Calculated properties

r²SCAN with HSE06 band edges gives N on O's site in Sr2Ge3O8 (C2/m) (site 4i at 0.09 0 0.4) a unpaired electrons (charge +1) of 0.00, a unpaired electrons (charge 0) of 1 and a unpaired electrons (charge -1) of 0.00. DFT-r2SCAN predicts that potassium calcium zinc fluoride (K₄CaZn₃F₁₂) (Im3̄m) has a formation energy of -3.04 eV/atom. PET-MAD-S 1.6 (machine-learned potential) gives gold silver indium antimonide (Au₂Ag₈InSb) (C2/m) (at 10 GPa) (remark: without LO-TO splitting) a highest zone-center phonon frequency of 189 cm-1. DFT-HSE06 predicts that a vacant Cu site (Va_Cu) in copper titanium telluride (Cu₂TiTe₃) (C2/m) (Wyck. 4i, x/a = 0.29, y/b = 0, z/c = 0.57) has a transition level above valence band (0/-1) of 0.01 eV and a transition level below conduction band (0/-1) of 0.38 eV. r²SCAN+rVV10 gives CuInTeS (R3m) a states at Fermi level with spin-orbit coupling of 0.19 per eV per atom. SevenNet-0 (machine-learned potential) gives Mg2HfTiIr2Zn2 (P-4m2) (remark: without LO-TO splitting) a highest zone-center phonon frequency of 268 cm-1. AM05 predicts that Pt2Mo-type VNi2 (Immm) (-0.8% biaxial strain in the (010) plane) has a density of states within about 0.2 eV of the Fermi level of 0.854 states/eV per atom and a mean Fermi velocity of 3.550 10⁵ m/s. As measured, YPd (phase not stated) has a formation enthalpy of -190 kJ/mol (298 K, high temperature calorimetry). BEEF-vdW predicts that YPd (Pnma) has a formation energy of -0.90 eV/atom. r²SCAN+rVV10 predicts that Tl₆SeS₂ (P31m) has a calculated least direct gap of 1.39 eV and a calculated band gap with spin-orbit coupling of 1.08 eV. DFT-r2SCAN gives Hf₄SiN₃ (P6₃/mmc) a bulk modulus of 224 GPa. MVS gives La₂GeCl₂ (R3̄m) a calculated smallest direct gap of 0.920 eV. DFT-PBEsol predicts that the Pt-Ag compound Pt₇Ag₅ (P2/m) (remark: without LO-TO splitting) has a highest zone-center phonon frequency of 199 cm-1. OFR2 predicts that VPt (P4/mmm) has a calculated band gap of 0.00 eV. DFT-HSE06 predicts that a (112̄0) slab of hafnium vanadium molybdenum oxide (HfV₂MoO₆) (R3) (outermost layer O, subsurface 2 O, from the bulk band edges) has a surface ionization energy of 5.14 eV. r²SCAN+rVV10 predicts that strontium calcium antimonide (SrCaSb) (I4/mmm) has an electron mass (in the ab plane) of 0.50 m_e and an electron mass (along c) of 0.90 m_e. DFT-r2SCAN predicts that the La-Ga compound LaGa₃ (P6₃/mmc) has a resistivity times mean free path along worst axis of 37.2 ×10⁻¹⁶ Ω m².